Calculated properties

Compound	Space group	System	Functional	Remark	Result	expt.
ScSbSe$_3$	R3m	-	r²SCAN and r²SCAN+rVV10	signs depend on the cell's orientation	electrons' part of the Pockels coefficient (r33) 8.69 pm/V; electrons' part of the Pockels coefficient (r22) -3.97 pm/V; electrons' part of the Pockels coefficient (r51) -2.34 pm/V; electrons' part of the Pockels coefficient (r13) -1.51 pm/V	-
Sr$_5$Ge$_3$	I4/mcm	-	r2SCAN	-	wavelength (dip in reflectance) 720 nm; reflectance (dip in reflectance) 36 %	-
B$_5$N$_2$P$_2$As	R3m	-	MACE-MPA-0 (machine-learned potential)	-	bulk modulus 225 GPa	-
Cs2VOF5	I4mm	-	r2SCAN	-	hole mass (in the ab plane) 14 m_e	-
Bi$_3$InSn$_2$Se$_8$	C2/m	F$_{Se}$, most favourable growth environment for this defect, position 4i, (x, y, z) = (0.12, 0, 0.46)	r²SCAN+rVV10 with HSE06 band edges	-	formation energy with Fermi level in mid gap 0.42 eV	-
Ba$_2$VO$_4$	P2$_1$/c	-	r²SCAN+U shifted to the HSE06 gap	-	refractive index at long wavelengths 1.92; electronic permittivity 3.69; refractive index at 589 nm 1.97; birefringence at long wavelengths 0.043; birefringence at 589 nm 0.044; onset of direct absorption at 1 per μm 2.74 eV	-
NaH$_2$ICl$_8$	C2/m	-	r²SCAN+rVV10	-	electron density of states mass 2.5 m_e; effective density of conduction states at 300 K 9.6e+19 per cm³; distance to the next conduction band 0.14 eV; hole mass 6.5 m_e; hole density of states mass 11 m_e; effective density of valence states at 300 K 9.3e+20 per cm³	-
Ba$_3$In$_2$O$_6$	I4/mmm	-	r²SCAN+SOC	-	undoped Seebeck coefficient (a, 900 K) -352 μV/K; undoped Seebeck coefficient (c, 900 K) -793 μV/K	-
Y$_6$Ag$_5$Zn	Cmmm	-	r2SCAN	-	interband ε2 (3 eV) 6.3; interband ε2 (5 eV) 4.5	-
Ba4Au3Bi	I4/mmm	-	r2SCAN	-	electrons per atom (filled shells, Ba 5p) 6.0; band centre from the Fermi level (filled shells, Ba 5p) -14.40 eV; electrons per atom (filled shells, Au 5d) 9.9; band centre from the Fermi level (filled shells, Au 5d) -4.40 eV; electrons per atom (filled shells, Bi 6s) 1.8; band centre from the Fermi level (filled shells, Bi 6s) -10.42 eV	-
Mg$_3$NiRh$_2$In$_3$	P$\bar{6}$2m	-	r2SCAN	-	width of hyperbolic range 0.00 eV; mean interband ε2 from 800 to 2500 nm 37	-
Fr2AuOH	P21/m	-	r²SCAN+rVV10	-	volume 30.0 Å³/atom	-
NiAgIn4	P4/mmm	-	r2SCAN	-	shear modulus 30.9 GPa; Young's modulus 81.4 GPa; Poisson ratio 0.31; density 8.01 g/cm³; hydrostatic bulk modulus 73.1 GPa; universal anisotropy index 0.08	-
CaTeO3	Pnma	-	r2SCAN	-	energy of formation -2.10 eV/atom	CaTeO3 (phase not stated): formation enthalpy -1123 kJ/mol
film of Ar(110) (Fm$\bar{3}$m) on RbAgO(100) (I4/mmm), fit 4	-	-	r²SCAN+rVV10	-	work of separation 0.121 J/m²; shortest distance across 3.46 Å; interface dipole -0.00617 eV	-
TiNbCN	I4$_1$md	Sb$_{Nb}$, sublattice concentration 1/8	PBEsol	-	density of states within about 0.4 eV of the Fermi level 0.337 states/eV per atom	-
SrNi$_2$P$_2$	I4/mmm	-	r2SCAN	-	nearest neighbours (Ni–P) 2.23 Å; nearest neighbours (Sr–P) 3.22 Å	-
Cu$_2$TeS$_3$ (110)	Cc	terminated by Te over S and Cu, from the bulk band edges	r2SCAN	-	surface electron affinity 4.33 eV	-
CrCuTe$_4$	P2/m	-	PBEsol	-	lowest optical phonon at the zone centre (negative if imaginary) 52.90 cm⁻¹	-
L21 Co$_2$FeGe	-	T = 600 K	r2SCAN	-	median free path (heat carriers) 9.2 nm; median speed (heat carriers) 2.5 km/s; median lifetime (heat carriers) 3.7 ps	-
Rh$_8$CoNi	P2/m	-	r2SCAN	doubtful	volume 13.3 Å³/atom	-
SrMgSn	Pnma	-	r²SCAN+SOC	The undoped crystal's own electrons and holes change the coefficient by 10 μV/K or more up to 10¹⁹ per cm³ at 300 K, up to 10²⁰ at 600 K and up to 10²⁰ at 900 K, and the second set's often at heavier doping and lower temperature too. Those values, of which some even have their sign reversed, hang on the overlap, and on giving electrons and holes the same relaxation time. r2SCAN can close a real gap. HSE06 gives these bands no gap	undoped conductivity over relaxation time (a, 300 K) 2.4 ×10¹⁸ per Ω m s; undoped conductivity over relaxation time (a, 600 K) 4.8 ×10¹⁸ per Ω m s; undoped conductivity over relaxation time (a, 900 K) 7.8 ×10¹⁸ per Ω m s; undoped conductivity over relaxation time (b, 300 K) 4.5 ×10¹⁸ per Ω m s; undoped conductivity over relaxation time (b, 600 K) 8.7 ×10¹⁸ per Ω m s; undoped conductivity over relaxation time (b, 900 K) 14 ×10¹⁸ per Ω m s	-
Fe$_2$CoPd	Cmmm	-	r2SCAN	-	net moment 1.99 μB/atom	-
(BF$_3$)(PF$_3$)	P2$_1$	-	r²SCAN+rVV10	-	theoretical band gap 6.43 eV	-
LiVO$_2$(TeO$_3$)	P2$_1$2$_1$2$_1$	Co$_{Li}$, at the defect's most favorable μ limit	r²SCAN with HSE06 band edges	further charges may be stable	formation energy with Fermi level in mid gap -0.19 eV	-
Ba12Pt5In	C2/m	-	r²SCAN+rVV10	-	nearest neighbours (Ba–Pt) 3.11 Å; nearest neighbours (Ba–In) 3.41 Å	-
Mg$_4$RhPd	P4/nbm	-	r2SCAN	-	density 4.56 g/cm³; energy above competing phases 13 meV/atom; cohesive energy 3.20 eV/atom; states at Fermi level 0.30 per eV per atom	-
Sr3CaPd8	R3m	-	r2SCAN	-	nearest neighbours (Pd–Pd) 2.74 Å; nearest neighbours (Sr–Pd) 3.19 Å; nearest neighbours (Ca–Pd) 3.20 Å	-
film of La$_2$O$_2$Se(01$\bar{1}$1) (P$\bar{3}$m1) on Ge(100) (Fd$\bar{3}$m), fit 2	-	-	r²SCAN+rVV10	-	shortest distance across 2.09 Å; interface dipole -1.80 eV	-
Cs16SeCl11Br4	C2/m	-	PBEsol	-	largest spin moment on one atom 0.842 μB	-
CeLaS2F2	No. 99	-	r2SCAN	-	magnetisation 0.10 T	-
CuInAl	P4/nmm	-	r2SCAN	-	bulk modulus 87 GPa	-